Simulation summary

Formula; Space group; Method; Volume of the conventional unit cell [Å³]; Number of formula units Z
Ni₇Si₄; #187; LDA; 119.1; 1